[r2SCAN with HSE06's shift] Si0.55C0.45 glass (density 2.476 g/cm³) (remark: a learned potential made the glass; this method failed a lab check: refractive index): n at 633 nm = 3.161
[r²SCAN] palladium gallium oxide PdGaO2 (R-3m): L* value = 62, a* coordinate in CIELAB color space = 3, CIELAB yellow-blue coordinate b* = -5, colour coordinate C* (CIELAB) = 6
[HISS+SOC] Ca2PdAu, (010) film, about 9 Å thick (on the ordered crystal's own axes), with Zn for the outermost Au: calculated bandgap = 0.00 eV
[r2SCAN + SOC] IrSbP (P2_1/c) (remark: The undoped crystal's own electrons and holes change the coefficient by 10 μV/K or more up to 10¹⁸ per cm³ at 900 K, and the second set's often at heavier doping and lower temperature too. Those values hang on the gap, and on giving electrons and holes the same relaxation time. r2SCAN usually makes a gap too narrow. HSE06 gives these bands a gap of 1.39 eV): ratio of electrical conductivity to relaxation time along the highest-conductivity axis at 600 K without doping = 0.00083 ×10¹⁸ per Ω m s, ratio of electrical conductivity to relaxation time along the highest-conductivity axis at 900 K without doping = 0.045 ×10¹⁸ per Ω m s, undoped electrical conductivity normalised by relaxation time τ (second principal axis, 600 K) = 0.00051 ×10¹⁸ per Ω m s, undoped electrical conductivity normalised by relaxation time τ (second principal axis, 900 K) = 0.027 ×10¹⁸ per Ω m s, smallest principal value of intrinsic σ/τ at 600 K = 0.00030 ×10¹⁸ per Ω m s, smallest principal value of intrinsic σ/τ at 900 K = 0.019 ×10¹⁸ per Ω m s
[PBEsol] Hf3Si3N8 (R-3m): C13 = 151.7 GPa, C33 = 476.8 GPa, C44 = 84.65 GPa, Hill-averaged Poisson ratio = 0.324, aggregate compressional wave velocity V_P = 6.719 km/s, polycrystalline transverse sound velocity = 3.431 km/s
[r²SCAN] titanium niobium carbide Ti5NbC6 (C2/m): abs. cross section per particle volume (small sphere in water, 400–700 nm) = 9.4 μm²/μm³, abs. cross section per particle volume (small sphere in water, 700–1350 nm) = 6.3 μm²/μm³
[r²SCAN] Nb12RuSn3 (Pmmm): real dielectric function ε_1(633 nm) = -8.1, imaginary dielectric function ε_2(633 nm) = 30
[r²SCAN] Mn-Fe-Zn compound MnFe2Zn (P4/mmm): L* value = 80, a* coordinate in CIELAB color space = 0.00, CIELAB yellow-blue coordinate b* = 4, colour coordinate C* (CIELAB) = 4
[r²SCAN] monoclinic BaBiO3 (C2/m): calculated minimum direct energy gap = 1.236 eV
[PBEsol] pyrochlore Lu2V2O7, P = 9 GPa: lowest zone-centre optic mode frequency (negative when imaginary) = -314.3 cm⁻¹
[r²SCAN] Sr-Y-Pd compound SrY2Pd3 (P4/mmm): 4d orbital population per Y atom (occupied states) = 2.0, occupied Y 4d band centre relative to E_F = -2.48 eV, 4d orbital population per Pd atom (occupied states) = 9.4, occupied Pd 4d band centre relative to E_F = -3.21 eV
[r²SCAN] Y6InP2Se3 (C2/m): volume per atom = 24.7 A^3/atom